DFT results

SrHOCl (space group P63mc) was studied in r2SCAN, where its unit cell volume (8 atoms) equals 148.5 Å³ and its volume per atom equals 18.57 Å³.
Within PBEsol, tetragonal SnBiSbTe$_4$ (space group I$\bar{4}$m2) is found to have a unit cell volume of 470.2 Å³ and a number of atoms in the cell of 14.
TiIrGeSi (space group Cmmm) was studied in PBEsol, where its unit cell volume equals 227.7 Å³ and its number of atoms in the cell equals 16.
Within SOGGA, hexagonal Zn$_3$Ru (space group P6$_3$/mmc) is found to have a unit cell volume of 105.2 Å³ and a number of atoms in the cell of 8.
Within r2SCAN+U, triclinic Fe$_3$Ta$_2$Mo$_2$O$_{12}$ (space group P1) is found to have a unit cell volume of 223.1 Å³, a number of atoms in the cell of 19 and a volume per atom of 11.74 Å³.
Within SevenNet-0 (machine-learned potential), hexagonal AuCu$_2$Sn$_3$ (space group P6$_3$/mmc) is found to have a unit cell volume (Z = 2) of 247.8 Å³.
cubic potassium hexabromotellurate(IV) was studied in r2SCAN+rVV10, where its unit cell volume equals 1198 Å³, its number of atoms in the cell equals 36 and its volume per atom equals 33.28 Å³.
orthorhombic YScSe$_3$ (space group Cmcm) was studied in r2SCAN+rVV10, where its unit cell volume equals 467.8 Å³ and its number of atoms in the cell equals 20.